Computed values

Calculations on Mg on Ga's site in CuAu-ordered GaAlN2 (P-4m2) with r2SCAN with HSE06 band edges (remark: further charges may be stable) yield a number of singly occupied orbitals in the 0 charge state of 1 and a number of singly occupied orbitals in the -1 charge state of 0.00. With DFT (r2SCAN), we obtain for Nb2CS MAX phase (P63/mmc) a single-axis rms displacement u_rms (Nb, 298 K) of 0.066 angstrom, a single-axis rms displacement u_rms (C, 298 K) of 0.077 angstrom and a single-axis rms displacement u_rms (S, 298 K) of 0.064 angstrom. With r2SCAN+rVV10, we obtain for C10H10F4N3NbO (Cc, No. 9) a volume per atom of 10 Å3/atom. Calculations on PbGe3Te4 (R3m) (at 3 GPa) with BEEF-vdW yield a median ħω of optical transitions of 1.954 eV.